Computed values

lithium fluoride (LiF), +3% uniaxial strain along [001] by DFT (PBEsol) => D_calc 2.645 g/cm³, avg. NN distance rNN 1.987 Å, minimum first-shell distance around F 1.987 Å, first-shell F bond distance (max.) 2.062 Å, ⟨ε⊥⟩ -0.709 % [measured: unstrained LiF (rock-salt, Fm-3m): density = 2.6 g/cm³]
La2AgO4 (I4/mmm) by r2SCAN meta-GGA => D_calc 6.97 g/cm³, energy above the convex hull of competing phases 254 meV atom⁻¹, cohesive energy per atom 5.64 eV/atom, DOS at the Fermi level 0.13 per eV per atom
sodium aluminum tin phosphide NaAlSn2P4 (I-4) by r2SCAN meta-GGA => D_calc 3.45 g/cm³, energy above the convex hull of competing phases 128 meV atom⁻¹, cohesive energy per atom 3.34 eV/atom
magnesium titanium sulfide MgTi2S4 (P3m1) by vdW-DF-cx => D_calc 3.38 g/cm³, energy above the convex hull of competing phases 148 meV atom⁻¹, DOS at the Fermi level 0.79 per eV per atom
MgZn2-type ZrMn2 by BEEF-vdW => D_calc 7.50 g/cm³, DOS at the Fermi level 0.90 per eV per atom
copper manganese oxide Cu2MnO3 (Cmc21) by r2SCAN meta-GGA => D_calc 5.55 g/cm³, cohesive energy per atom 4.31 eV/atom, DOS at the Fermi level 0.47 per eV per atom
Cs3KCl4 (Pm-3m) by DFT (PBE) => D_calc 2.87 g/cm³, energy above the convex hull of competing phases 24 meV atom⁻¹, cohesive energy per atom 3.07 eV/atom
BiSbTeSe2 (R3m) by r2SCAN+D4 => D_calc 6.77 g/cm³, energy above the convex hull of competing phases -3 meV atom⁻¹
Pd6BeZn2Tl intermetallic (P4/nmm) by r2SCAN meta-GGA => D_calc 11.33 g/cm³, energy above the convex hull of competing phases 12 meV atom⁻¹, cohesive energy per atom 3.80 eV/atom, DOS at the Fermi level 0.29 per eV per atom
LiIr(SO4)2 (C2/m) by DFT (PBEsol) => D_calc 4.80 g/cm³
D03 NdMg3 by r2SCAN meta-GGA => D_calc 3.55 g/cm³, energy above the convex hull of competing phases -36 meV atom⁻¹, DOS at the Fermi level 0.45 per eV per atom
strontium magnesium silicide SrMgSi (Pnma) by r2SCAN+rVV10 => D_calc 3.08 g/cm³, energy above the convex hull of competing phases 9 meV atom⁻¹, cohesive energy per atom 3.34 eV/atom